CaFe2O4 in Cmcm by PBEsol+DMFT at 600 K -> relative spectral weight of the magnetic ions at the poorer edge of that gap 41 %
CaCu2O3 in Cmmm, double counting: following, kelvin: 600 by PBEsol+DMFT at 600 K -> relative spectral weight of the magnetic ions at the poorer edge of that gap 63 %